crystal; symmetry; system; functional; mobility of holes along the most favourable axis, computed using full matrix elements [cm2/V·s]; μ_h ⊥ c (tetragonal, trigonal or hexagonal) [cm2/V·s]; μ_p ∥ c (uniaxial crystal) [cm2/V·s]; μ(m*_DOS/m_0)^(3/2) for holes [cm2/V·s]; hole momentum relaxation time [fs]; magnitude of the Seebeck coefficient at a hole concentration of 10¹⁸ cm⁻³ in that model [μV K⁻¹]
CuBS2; I-42d; carriers: holes; PBEsol, with HSE06's band energies; 420; 310; 420; 240; 170; 420